HgGe<sub>2</sub>SnS<sub>4</sub> (Cmmm) by PBEsol => unit cell volume 329.6 Å³, number of atoms in the cell 16
Pd2GeSi (P4mm) by PET-MAD-S 1.6 (machine-learned potential) => unit cell volume (4 atoms) 60.53 Å³, volume per atom 15.13 Å³
KAg<sub>3</sub>Au<sub>2</sub> intermetallic (P6/mmm) by r²SCAN => unit cell volume 130.0 Å³, number of atoms in the cell 6
Sn<sub>2</sub>Pb<sub>3</sub>SSe<sub>4</sub> (Cm) by LDA => unit cell volume 533.5 Å³, number of formula units Z 2
Pb<sub>3</sub>HfZrTiO<sub>9</sub> (P3m1) by MACE-MPA-0 (machine-learned potential) => unit cell volume 213.9 Å³, number of atoms in the cell 15
strontium calcium scandium oxide (SrCaSc<sub>4</sub>O<sub>8</sub>) (F-43m) by rigid-ion Morse (force field) => unit cell volume (56 atoms) 781.7 Å³
CsUNb2O8 (P-3m1) by r2SCAN+U => unit cell volume 262.9 Å³, number of formula units Z 1
TaNb<sub>2</sub>Co<sub>6</sub>Cu<sub>3</sub> intermetallic (Immm) by PBEsol => unit cell volume (Z = 2) 288.6 Å³
lithium telluride (Li<sub>3</sub>Te<sub>2</sub>) (P-3m1) by HISS => unit cell volume (5 atoms) 116.6 Å³, volume per atom 23.32 Å³
LuOF (P21/c) by rev-vdW-DF2 => unit cell volume (12 atoms) 159.8 Å³
lanthanum hafnium oxide (La<sub>2</sub>HfO<sub>4</sub>) (P3m1) by r2SCAN+rVV10 => unit cell volume 964.3 Å³, number of formula units Z 8
tin lead silicide (Sn<sub>2</sub>PbSi) (P-4m2) by PW91 => unit cell volume (Z = 1) 135.2 Å³
Ba3HfTi2O9 (Amm2) by MACE-MPA-0 (machine-learned potential) => unit cell volume 415.6 Å³, number of formula units Z 2, volume per atom 13.85 Å³
MoNbCo<sub>6</sub> intermetallic (P4/mmm) by LDA => unit cell volume (8 atoms) 88.33 Å³
CuScGeS<sub>4</sub> (I-4) by r²SCAN => unit cell volume 317.3 Å³, number of formula units Z 2
Li<sub>2</sub>GdSiO<sub>3</sub>N (Cm) by r²SCAN => unit cell volume 165.4 Å³, number of atoms in the cell 16